DFT results

r2SCAN meta-GGA predicts that La2Ni2I (P-6m2) has a crystallographic density Dx of 6.64 g/cm³, an energy above the convex hull of competing phases of -61 meV/atom, a cohesive energy (E_coh) of 4.46 eV per atom and an electronic density of states at the Fermi level N(EF) of 0.89 per eV per atom. DFT (PBEsol) predicts that Li3Sb (Fm-3m) (-1.5% uniaxial strain along [111]) has a Hill shear modulus of 28.79 GPa, a VRH Young's modulus of 68.06 GPa, an energy difference ΔE with respect to the unstrained lattice of 1.191 meV/atom, a σ_uniaxial (tensile > 0) of -1.551 GPa and a polycrystalline Poisson's ratio ν (Hill average) of 0.182. phonons alone in r²SCAN, at 300 K gives Rh2Ca2NaH9 (P-3m1, no. 164) an electron mean free path λ at room temperature (r2SCAN) of 10.9 nm. DFT-LDA gives Li8TeS3 (Pm-3m) a CBM effective mass of 0.36 m_0. RPBE predicts that rock salt ScS has a near-Fermi-level density of states (DOS, window half-width ≈ 0.2 eV) of 0.570 states/eV per atom, an average electron speed at the Fermi level of 6.865 10⁵ m/s, a direction-averaged Drude plasma frequency of 6.349 eV and a directionally averaged resistivity–mean free path product of 8.900 10⁻¹⁶ Ω m². r²SCAN+rVV10 gives FeBaLiSe3 (C2/m, no. 12) a FM stabilisation energy against the most favourable competing order of -241 meV per magnetic atom. DFT (PBE) gives ScBeB4 (Cmmm) an average volume per atom of 8.5 A^3/atom. r2SCAN meta-GGA gives MgSn3O4 (P4mm) a directionally averaged hole effective mass (harmonic mean) of 0.936 m_0. DFT (PBE) gives ReSi (Pm-3m, no. 221) a magnetic moment per atom of 0.00 μB per atom. at 1064 nm, r²SCAN carried to HSE06's gap by Miller's rule predicts that SnKH3 (R3m, no. 160) (wavelength: 1064) has a largest phase-matchable effective SHG coefficient at 1064 nm of 0.00 pm/V, a phase-matched figure of merit d_eff²/n³ at 1064 nm of 0.00 pm²/V², a powder d_eff (λ = 1064 nm) of 5.49 pm/V and a maximum second-order NLO coefficient d with the second harmonic co-polarized with the 1064 nm pump of 7.16 pm/V. HSE06, on the structure from r²SCAN, of the electrons alone, at long wavelengths predicts that Rb4Ba5W7O28 (P2) has a n_HSE06 of 1.680 and a Δn (HSE06) of 0.012. DD-r²SCANH with spin-orbit coupling predicts that ThPbF6 (P-6, no. 174) has an energy by which the lowest direct gap exceeds the band gap with the DD-r2SCANH functional of 0.38 eV. r2SCAN meta-GGA gives AlB2-type CaB2 a magnetic moment per atom of 0.00 μB per atom. r2SCAN meta-GGA predicts that Y4N2Te3 (C2/m, no. 12) has a calculated Kane parameter Ep for the transition across the lowest direct bandgap of 0.06 eV and a calculated offset of the absorption edge above Eg of 0.46 eV. r2SCAN meta-GGA gives TiHfC2 (P4/mmm) an elastic stiffness constant C33 of 520.9 GPa, an elastic stiffness constant C44 of 182.5 GPa, a polycrystalline Poisson's ratio ν (Hill average) of 0.195, a polycrystalline longitudinal sound velocity of 7.400 km/s, a S-wave velocity of the polycrystalline material of 4.553 km/s and a θD from elastic constants of 664.5 K. r2SCAN meta-GGA gives Zn2AgSr2P3 (P63mc, no. 186) a crystallographic density Dx of 4.80 g/cm³, an energy above the convex hull of competing phases of 140 meV/atom, a cohesive energy (E_coh) of 3.16 eV per atom and an electronic density of states at the Fermi level N(EF) of 0.33 per eV per atom. r²SCAN+rVV10 with independent particles and HSE06's gap, at long wavelengths gives zincite (ZnO) a long-wavelength birefringence in the independent-particle approximation of 0.010 and an index of refraction n(λ → ∞) at the independent-particle level of 1.95. Experimentally, it has a size of the birefringence of 0.016 (zincite, at 589 nm, uniaxial positive) and a refractive index of 2.013 (zincite, at 589 nm). r²SCAN+U predicts that VMnLiO4F (P-1, no. 2) has a crystallographic density Dx of 3.40 g/cm³ and an energy above the convex hull of competing phases of 23 meV/atom. DFT (PBEsol) gives AlB2N3 (I-4m2, no. 119) (+0.8% biaxial strain in the (001) plane) a unit cell dimension a of 2.729 Å, a lattice parameter c of 11.86 Å, a crystallographic density Dx of 3.407 g/cm³, an avg. NN distance rNN of 1.652 Å, a shortest B–X distance (X in the first shell) of 1.614 Å and a longest B–neighbour distance in the first coordination sphere of 1.624 Å. WC+SOC predicts that PbF2 (Fm-3m) (remark: doubtful) has a directionally averaged hole effective mass (harmonic mean) of 5.842 m_0. DFT (PBEsol) predicts that antifluorite Na2Se (Fm-3m, no. 225) (+0.5% biaxial strain in the (111) plane) has an energy difference ΔE with respect to the unstrained lattice of 0.164 meV/atom and a ⟨σ∥⟩ (tension positive) of 0.250 GPa. DFT (PBEsol) predicts that Lu3InP (Pm-3m) has a lowest optical-branch frequency at the BZ center (negative for an imaginary mode) of 55.46 1/cm. DFT (PBE) gives NaRbO (P4/nmm, no. 129) a calculated minimum direct band gap of 2.11 eV. r²SCANh gives double perovskite AlSr2SbO6 an average volume per atom of 11.6 A^3/atom.